Simulation summary

cubic Ca2AlSbO6 [Fm-3m] / GGA-PBEsol / unit-cell volume 449.1 Å³ / number of formula units Z 4
orthorhombic Ta-Nb compound Ta5Nb [Cmmm] / r²SCAN / volume of the unit cell 216.5 Å³ / number of atoms in the cell 12
monoclinic TlSbF4 [C2] / SevenNet-0 (machine-learned potential) (remark: doubtful: it relaxed to a cell whose proportions differ from the given one's by over 8%) / unit cell volume (12 atoms) 255.5 Å³ / volume per atom 21.30 Å³
rhombohedral Y-Ag-In-Ga compound Y4Ag2InGa [R-3m] / MS0 / unit cell volume (hexagonal axes) 583.7 Å³ / number of formula units Z 3
rhombohedral SrRu2O8 (strontium ruthenium oxide) [R-3] / r²SCAN / volume of the unit cell (hexagonal axes) 524.0 Å³ / number of atoms in the cell 33 / volume per atom 15.88 Å³
tetragonal Ni-Pd-Al compound Ni15PdAl4 [P4/mmm] / r²SCAN / cell volume V (20 atoms) 222.4 Å³
α-GaGeTe / r2SCAN+rVV10 / cell volume V (hexagonal axes, 18 atoms) 498.2 Å³ / volume per atom 27.68 Å³
triclinic NaH2BCO5 [P-1] / r2SCAN+rVV10 / conventional cell volume 190.4 Å³ / number of atoms in the cell 20
trigonal B11O3S9 [P3] / r2SCAN+rVV10 / unit-cell volume (Z = 4) 1215 Å³ / volume per atom 13.21 Å³
TaAsO4 [Pca21] / r²SCAN / unit-cell volume 354.7 Å³ / number of formula units Z 4
GeH2ClI [Pna21] / HSE06+D3 / unit cell volume (40 atoms) 1057 Å³
chalcopyrite ZnSiN2 / PET-OMat-S (machine-learned potential) / cell volume (Z = 4) 168.4 Å³
monoclinic ReMo3O12 (rhenium molybdenum oxide) [Pm] / r2SCAN+rVV10 / conventional cell volume (16 atoms) 194.3 Å³
cubic Zr-Ni-Zn compound ZrNi4Zn [F-43m] / DFT-LDA / unit cell volume (Z = 4) 290.2 Å³
Sn3Sb2Se6 [P-31m] / DFT-LDA / unit-cell volume (11 atoms) 299.9 Å³
NiSi2 [Fm-3m] / r²SCAN / unit cell volume 156.2 Å³ / number of formula units Z 4